First-principles data

PET-OMAD-S (machine-learned potential) predicts that Al$_{3}$B$_{4}$P$_{5}$As$_{2}$ (space group Imm2) has a unit cell volume (28 atoms) of 436.2 Å³.

PBEsol gives keutschite (AgCu$_{2}$AsS$_{4}$) a unit cell volume (Z = 2) of 303.2 Å³ and a volume per atom of 18.95 Å³.

r2SCAN predicts that Fr$_{2}$Sb$_{2}$As (space group Fmmm) has a unit cell volume (Z = 8) of 1969 Å³.

PBE+U predicts that V$_{2}$Mn$_{5}$SbO$_{12}$ (space group C2/m) has a unit cell volume (Z = 2) of 439.2 Å³.

r2SCAN+U gives SrLaCrTcO6 (space group P21) a unit cell volume (20 atoms) of 241.4 Å³.

PBEsol gives Ca$_{3}$Au$_{8}$ (space group Im$\bar{3}$m) a unit cell volume (Z = 4) of 948.7 Å³ and a volume per atom of 21.56 Å³.

r2SCAN gives Ga2PAs (space group P3m1) a unit cell volume of 171.7 Å³ and a number of atoms in the cell of 8.

HSE06+D3(BJ) gives SnPt$_{3}$S$_{8}$ (space group P$\bar{3}$m1) a unit cell volume of 217.5 Å³, a number of atoms in the cell of 12 and a volume per atom of 18.13 Å³.

r2SCAN+rVV10 predicts that LaTiSbS6 (space group Pmc21) has a unit cell volume (18 atoms) of 396.5 Å³ and a volume per atom of 22.03 Å³.

PET-OMat-S (machine-learned potential) gives InGaBi2 (space group I-42d) a unit cell volume of 591.5 Å³, a number of formula units Z of 4 and a volume per atom of 36.97 Å³.

r2SCAN+rVV10+SOC predicts that Nb$_{2}$Te (space group P4/nmm) has a unit cell volume of 129.8 Å³ and a number of atoms in the cell of 6.

r2SCAN-L predicts that AuSi (space group P6$_{3}$/mmc) has a unit cell volume of 73.65 Å³ and a number of formula units Z of 2.

r2SCAN predicts that UZnAsN (space group R$\bar{3}$m) has a unit cell volume (hexagonal axes) of 423.6 Å³, a number of formula units Z of 6 and a volume per atom of 17.65 Å³.

LDA predicts that LaAgSb$_{2}$ (space group P4/nmm) has a unit cell volume of 199.0 Å³ and a number of formula units Z of 2.

HSE06 predicts that GaB3N3As (space group R3m) has a unit cell volume (hexagonal axes, 24 atoms) of 218.1 Å³.

r2SCAN predicts that Ra2La4CuPtO10 (space group Cmmm) has a unit cell volume of 568.8 Å³ and a number of formula units Z of 2.

SCAN+rVV10 predicts that AgAlSiTe$_{4}$ (space group I$\bar{4}$) has a unit cell volume of 421.8 Å³, a number of atoms in the cell of 14 and a volume per atom of 30.13 Å³.

PBEsol gives InB$_{3}$N$_{4}$ (space group Pm) a unit cell volume (8 atoms) of 69.23 Å³ and a volume per atom of 8.653 Å³.

r2SCAN gives Ti$_{2}$RuC (space group P6$_{3}$/mmc) a unit cell volume (Z = 2) of 100.6 Å³.

PBE gives Ba$_{4}$MgZr$_{5}$O$_{15}$ (space group Cmmm) a unit cell volume of 741.5 Å³ and a number of atoms in the cell of 50.

r2SCAN+rVV10 predicts that Cu$_{2}$CdGeTe$_{2}$Se$_{2}$ (space group C2) has a unit cell volume (Z = 2) of 405.9 Å³.

r2SCAN+rVV10 gives Ba$_{2}$P$_{7}$Br (space group P2$_{1}$/m) a unit cell volume (20 atoms) of 512.4 Å³ and a volume per atom of 25.62 Å³.

LDA gives InGaSeTe (space group R3m) a unit cell volume (hexagonal axes) of 344.5 Å³ and a number of formula units Z of 3.

MACE-MPA-0 (machine-learned potential) gives Hf4Al3C6 (space group P63/mmc) a unit cell volume of 314.1 Å³, a number of formula units Z of 2 and a volume per atom of 12.08 Å³.